{"compound": "orthorhombic CaSnO3 (010) covered by InGaN2 (100) [wurtzite (11-20)]", "method": "r2SCAN+rVV10", "ideal work of separation [J m⁻²]": 3.10, "smallest cross-interface atomic separation [Å]": 2.10, "interface dipole [eV]": -0.33}
{"compound": "SnO2 (100) covered by Ba2ZrS4 (001)", "method": "r2SCAN+rVV10", "ideal work of separation [J m⁻²]": 0.969, "smallest cross-interface atomic separation [Å]": 2.46, "interface dipole [eV]": -2.76}
{"compound": "BaS3 (001) covered by RbCl (100)", "method": "r2SCAN+rVV10", "ideal work of separation [J m⁻²]": 0.157, "smallest cross-interface atomic separation [Å]": 3.45, "interface dipole [eV]": -0.437}
{"compound": "P6/mmm CoSn(0001) on P63/mmc BN(0001)", "method": "r2SCAN+rVV10", "remark": "this method failed a lab check: work of separation", "ideal work of separation [J m⁻²]": 0.41}